First-principles data

Formula	Space group	Method	Result
PdLaAs	I4$_1$md	MACE-MPA-0 (machine-learned potential)	conventional cell volume (Z = 4) 276.8 Å³
Pb4SSeTe2	#12	DFT (LDA)	conventional cell volume 464.1 Å³; number of atoms in the cell 16; volume per atom 29.00 Å³
RbMnF$_4$·H$_2$O	C2/c	r2SCAN+U	conventional cell volume 913.7 Å³; number of formula units Z 8; volume per atom 12.69 Å³
Al$_2$W$_3$Nb$_3$	Pmm2	DFT-PBEsol	conventional cell volume (Z = 1) 128.0 Å³; volume per atom 16.00 Å³